Computed values

According to r²SCAN+rVV10, Dy2Se2S (Immm, #71) (remark: 4f moments left out) has a magnetic moment of 0.00 μB per formula unit.